Simulation summary

Ba2(BO3)Br (space group P-3m1) | r2SCAN meta-GGA | dω_max/dP 8.8 cm-1/GPa | γ_i of the highest-frequency mode 0.33 | lowest Grüneisen parameter among modes from 50 cm-1 upward -0.04 | volumetric elastic modulus 45 GPa